DFT results

Within r²SCAN, Au3Sn [I4/mmm] is found to have a net moment of 0.00 μB per formula unit.
Within r²SCAN, tetragonal Ti₂MnRu [P4/mmm] is found to have a net moment of 0.66 μB per formula unit.
Cd5Te4S [P3m1] was studied in r2SCAN+rVV10, where its net moment equals 0.00 μB per formula unit.
hexagonal GaSi₃N₅ [P6₃/m] was studied in r²SCAN, where its net moment equals 0.00 μB per formula unit.
Within HSEsol, triclinic TlMg₅Cd₃Se₉ [P1] is found to have a net moment of 0.00 μB per formula unit.
Within GGA-PBEsol, Cr4FeAl2O [P-3m1] (remark: another spin order may be lower) is found to have a net moment of 1.97 μB per formula unit.
TlTiSn2Cl8 [P-1] was studied in r2SCAN+U+rVV10, where its net moment equals 1.00 μB per formula unit.
trigonal Sc₃HfC₂ [P3̄m1] was studied in LDA (remark: the magnetic order is undecided), where its net moment equals 0.61 μB per formula unit.